r2SCAN+U predicts that Rb5UO5 (space group C2/m) has an occupation n_4p per Rb atom of 6.0, a Rb 4p-band center vs. E_F (occupied states) of -12.34 eV, an occupation n_6d per U atom of 1.7, a U 6d-band center vs. E_F (occupied states) of -4.49 eV, an occupation n_5f per U atom of 2.4 and a U 5f-band center vs. E_F (occupied states) of -3.35 eV.